r²SCAN gives orthorhombic Li$_3$Ag (space group Cmmm) a bulk resistivity at room temperature of 12.1 μΩ-cm. r²SCAN gives tetragonal MgPt$_2$In (space group P4/mmm) a bulk resistivity at room temperature of 3.9 μΩ-cm. r²SCAN predicts that tetragonal IrRh$_3$ (space group P4/mmm) has a bulk resistivity at room temperature of 5.8 μΩ-cm. r²SCAN gives tetragonal LaAuAl$_3$ (space group I4mm) a bulk resistivity at room temperature of 15.0 μΩ-cm. PBEsol gives HfTi2Zn (space group P4/mmm) a bulk resistivity at room temperature of 44.7 μΩ-cm. PBEsol gives tetragonal SrMgAu$_5$ (space group I$\bar{4}$m2) a bulk resistivity at room temperature of 18.3 μΩ-cm. r²SCAN gives tetragonal dipalladium silicide (space group P4/nmm) (remark: doubtful) a bulk resistivity at room temperature of 20.0 μΩ-cm. Experiment gives Pd2Si (P-62m) a resistivity of 30 μΩ cm (single crystal, high-purity bulk). r²SCAN predicts that Mg2Pt (space group I4/mcm) has a bulk resistivity at room temperature of 11.0 μΩ-cm. PBEsol + spin-orbit coupling predicts that hexagonal LaPdHg (space group P$\bar{6}$2m) has a bulk resistivity at room temperature of 51.0 μΩ-cm. r²SCAN gives orthorhombic Zn$_3$ScS$_4$ (space group Cmmm) a bulk resistivity at room temperature of 35.8 μΩ-cm. PBEsol + spin-orbit coupling gives tetragonal tungsten digermanide (space group I4/mmm) a bulk resistivity at room temperature of 35.0 μΩ-cm. PBEsol gives tetragonal TaNbMo$_3$ (space group I4mm) a bulk resistivity at room temperature of 5.3 μΩ-cm. PBEsol gives tetragonal AuNi$_2$Si (space group I4/mcm) a bulk resistivity at room temperature of 19.5 μΩ-cm. PBEsol + spin-orbit coupling gives C49 hafnium digermanide a bulk resistivity at room temperature of 31.0 μΩ-cm. Experimentally, it has a resistivity of 58.7 μΩ cm. PBEsol predicts that CoPt (space group Pmma) has a bulk resistivity at room temperature of 5.3 μΩ-cm. Experiment gives CoPt (ordered face-centred tetragonal, P4/mmm) a resistivity of 27 μΩ cm (slowly cooled, 23 wt% Co, approximate value). PBEsol predicts that AgIn (space group I41/amd) has a bulk resistivity at room temperature of 10.0 μΩ-cm. PBEsol predicts that cubic Ru$_2$MnGe (space group Fm$\bar{3}$m) has a bulk resistivity at room temperature of 40.0 μΩ-cm. PBEsol + spin-orbit coupling predicts that tetragonal SrMgIr$_2$Si (space group P4/nmm) has a bulk resistivity at room temperature of 18.0 μΩ-cm. PBEsol gives trigonal Ga$_2$NAs (space group P3m1) a bulk resistivity at room temperature of 40.9 μΩ-cm. r²SCAN predicts that hexagonal AgCu$_6$Si (space group P$\bar{6}$m2) has a bulk resistivity at room temperature of 7.8 μΩ-cm. r²SCAN predicts that KAu5 (space group P6/mmm) has a bulk resistivity at room temperature of 11.0 μΩ-cm. r²SCAN gives orthorhombic NbNi$_3$ (space group Pmmn) a bulk resistivity at room temperature of 25.0 μΩ-cm. r²SCAN predicts that monoclinic Zr$_5$TiN$_6$ (space group C2/m) has a bulk resistivity at room temperature of 19.9 μΩ-cm. r²SCAN gives orthorhombic TaWV$_2$P$_4$ (space group Fmm2) a bulk resistivity at room temperature of 27.0 μΩ-cm. PBEsol gives hexagonal ScFe$_6$Sn$_6$ (space group P6/mmm) a bulk resistivity at room temperature of 140.0 μΩ-cm. r²SCAN gives tetragonal WPtCu (space group P4/nmm) a bulk resistivity at room temperature of 12.1 μΩ-cm. r²SCAN predicts that orthorhombic Y$_2$ZnSi$_2$ (space group Immm) has a bulk resistivity at room temperature of 41.2 μΩ-cm. PBEsol gives hexagonal Li$_6$InSn (space group P$\bar{6}$m2) (on the lattice of Mg6InSn) a bulk resistivity at room temperature of 56.4 μΩ-cm. PBEsol gives orthorhombic Hf$_3$TaC$_4$ (space group Pmmm) a bulk resistivity at room temperature of 13.9 μΩ-cm. PBEsol gives trigonal Fe$_2$Al (space group P$\bar{3}$m1) a bulk resistivity at room temperature of 8.0 μΩ-cm. r²SCAN predicts that Y2Rh2CuSi3 (space group Amm2) has a bulk resistivity at room temperature of 24.0 μΩ-cm. r²SCAN predicts that hexagonal SrC$_6$F (space group P6$_3$/mmc) has a bulk resistivity at room temperature of 8.0 μΩ-cm.